| Crystal | Symmetry | Functional | Result |
|---|---|---|---|
| PdNi5 | P-6m2 | PBEsol | unit cell volume 67.68 Å³; number of atoms in the cell 6 |
| KMnIrP2 | I-4m2 | r2SCAN | unit cell volume (10 atoms) 198.4 Å³ |
| tetragonal Cu$_3$Ag | I4/mmm | r2SCAN | unit cell volume 103.5 Å³; number of formula units Z 2; volume per atom 12.94 Å³ |
| high-pressure hexagonal lithium carbonate | - | AM05 | unit cell volume (12 atoms) 98.59 Å³ |
| rhombohedral barium chromate(V) | R-3m | HSE06+D3 | volume of the conventional unit cell (hexagonal axes, 39 atoms) 592.0 Å³ |
| orthorhombic calcium bismuth tantalate | - | r2SCAN | unit cell volume 749.3 Å³; number of atoms in the cell 56 |
| rhombohedral In$_2$Al$_5$P$_3$As$_4$ | R3m | LDA | unit cell volume (hexagonal axes, 42 atoms) 953.5 Å³ |
| trigonal Ge$_6$Si$_5$C | P3m1 | PBEsol | cell volume 237.3 Å³; number of atoms in the cell 12 |
| orthorhombic PdGa$_6$ | Cmcm | r2SCAN | conventional cell volume (Z = 4) 491.4 Å³ |
| hexagonal Sr$_2$GaSi$_3$ | P-6m2 | r2SCAN | cell volume V (Z = 1) 139.7 Å³ |
| tetragonal Ga$_2$AlP$_2$Sb | I-4m2 | PBEsol+D3(BJ) | cell volume V (Z = 2) 269.8 Å³; volume per atom 22.48 Å³ |
| La5W2O12 | C2/m | r²SCAN+U+rVV10 | unit cell volume (Z = 2) 578.7 Å³; volume per atom 15.23 Å³ |
| tetragonal PbSn$_4$Se$_5$ | I4/mmm | r2SCAN | cell volume V 553.9 Å³; number of atoms in the cell 20 |
| cubic NbCo$_2$Sn | - | r2SCAN | volume of the conventional unit cell 233.9 Å³; number of atoms in the cell 16; volume per atom 14.62 Å³ |
| monoclinic CPb$_3$ | Pm | PET-OMAD-S (machine-learned potential) | cell volume 346.2 Å³; number of formula units Z 3 |
| V2CN | P63/mmc | r2SCAN | volume of the conventional unit cell 69.68 Å³; number of atoms in the cell 8 |